First-principles data

Calculations on interstitial Mg in BiIn2GaS6 (P21/m) with the study of a defect in DD-RSH-CAM (with r2SCAN+rVV10's lattice and size correction) yield a donor ionisation energy E_C − E_D calculated with DD-RSH-CAM of 0.65 eV and a deepest defect level from the nearest band edge (DD-RSH-CAM) of 0.65 eV.

With the study of a defect in DD-RSH-CAM (with r2SCAN's lattice and size correction), we obtain for interstitial H (H_i) in CdLi2GeO4 (No. 7) a donor ionisation energy E_C − E_D calculated with DD-RSH-CAM of 0.68 eV, a DD-RSH-CAM acceptor ionisation energy of the defect, measured from the valence band edge of 5.57 eV, a deepest defect level from the nearest band edge (DD-RSH-CAM) of 0.68 eV and a DD-RSH-CAM formation energy of H_i⁺ at the VBM referenced to H2 gas of -3.60 eV.